Simulation summary

At the PBEsol level, Sm3NiSi2 (Pnma) (wavelength: 633, thickness: 10) shows a smallest principal plasma frequency ħω_p of 1.31 eV, a principal plasma energy ratio ħω_p,mid/ħω_p,max of 0.82, a reflectance (633 nm) of 51 %, a LSPR quality factor −ε′/ε″ (λ = 633 nm) of 0.00, a lightness in CIE L*a*b* colour space of 75 and a CIELAB red–green component of 2.
According to r2SCAN, Mg3Zn8In (P3m1) has a ratio of absorption cross-section to particle volume for a small sphere suspended in water at wavelengths of 400 to 700 nm of 5.4 μm²/μm³ and a ratio of absorption cross-section to particle volume for a small sphere suspended in water at wavelengths of 700 to 1350 nm of 1.7 μm²/μm³.
According to r2SCAN, Ta2TiWCo8 (#115) has a net magnetization of 1.02 μB per atom.
At the r2SCAN+rVV10 shifted to the HSE06 gap level, Rb3Ce2YS6 (C2/m) shows a photon energy at which the direct absorption coefficient reaches 1 μm⁻¹ of 3.02 eV, a calculated onset–gap separation (E_onset − E_gap) of 0.08 eV, a photon energy at which the direct absorption coefficient reaches 10 μm⁻¹ of 5.42 eV, a direct optical absorption coefficient α at λ = 589 nm of 0.00 per μm and a limiting efficiency of a 0.5-micrometre-thick solar cell based on the direct absorption spectrum of 3.7 %.
At the PBEsol level, Ac2La4O8IBr (#139) shows an effective mass of electrons of 0.45 m_e.
According to r2SCAN, LaAcO2Te (#107) has an upper limit of the phonon spectrum of 512 cm⁻¹, a highest longitudinal-optic mode frequency at the Brillouin zone centre of 512 cm⁻¹, an average phonon wavenumber of 206 cm⁻¹, a Debye temperature θD from the average phonon frequency of 395 K, a largest gap in the vibrational density of states (VDOS) of 67 cm⁻¹ and a zero-point energy correction of 38.3 meV/atom.
According to r2SCAN+U, CaTi4O8 (#2) has a G-modulus of 52.1 GPa, an E-modulus of 131 GPa, a transverse contraction ratio of 0.26, a D_calc of 3.45 g/cm3, a bulk modulus of elasticity of 80.6 GPa and a universal anisotropy index A^U of 2.9.
According to r2SCAN, AuSn3As2 (#71) has an avg. Bader charge (Au) of -0.76 e, an avg. Bader charge (Sn) of 0.74 e and an avg. Bader charge (As) of -0.74 e.